Simulation summary

BiRhRuO6 in P42nm | r2SCAN meta-GGA | cell volume V (18 atoms) 212.0 Å³ | volume per atom 11.78 Å³
S2 Te2 V1 Zr1 in P3m1, no. 156 | PBE+D3(BJ) | unit cell volume 133.3 Å³ | number of formula units Z 1
C11b niobium disilicide | r2SCAN meta-GGA | cell volume (Z = 2) 87.90 Å³
Ni3 Pt5 in I4̄m2, no. 119 | MACE-MPA-0 (machine-learned potential) | volume of the unit cell (Z = 2) 225.7 Å³
phenakite-type lithium orthomolybdate | HSE06 hybrid DFT | cell volume V (hexagonal axes) 1710 Å³ | number of formula units Z 18
Ba1 F6 Fr2 Sr1 in Fm3̄m, no. 225 | r2SCAN meta-GGA | unit cell volume 956.5 Å³ | number of formula units Z 4
δ-Pd2Al3 in P-3m1 | r2SCAN meta-GGA | cell volume 79.45 Å³ | number of formula units Z 1
Al1 Li1 Ni1 Ti1 in F4̄3m, no. 216 | r2SCAN meta-GGA | cell volume 205.1 Å³ | number of atoms in the cell 16
Ga1 Mg1 Ru1 Zr1 in F4̄3m, no. 216 | PET-OMAD-S (machine-learned potential) | unit cell volume (Z = 4) 264.8 Å³ | volume per atom 16.55 Å³
Zr2NS in P63/mmc | DFT (PBEsol) | unit-cell volume (8 atoms) 116.3 Å³
rock-salt stannous selenide | PET-MAD-S 1.6 (machine-learned potential) | unit cell volume 219.3 Å³ | number of formula units Z 4
Mo13 Nb3 in Pm3̄m, no. 221 | HISS | unit cell volume 250.9 Å³ | number of atoms in the cell 16